In2SbTe (P4/mmm) / r²SCAN / density 6.85 g cm⁻³ / energy above the convex hull of competing phases 114 meV per atom / D(E_F) 0.32 per eV per atom
IrTlCs2F6 (Fm-3m) / r²SCAN / density of states effective mass for electrons 9.6 mₑ / CB effective density of states at room temperature 7.5e+20 cm^-3 / energy of the next conduction band above the lowest one 0.00 eV / m_h* 33 mₑ / hole density-of-states effective mass 41 mₑ / valence band effective density of states N_v at room temperature 6.6e+21 cm^-3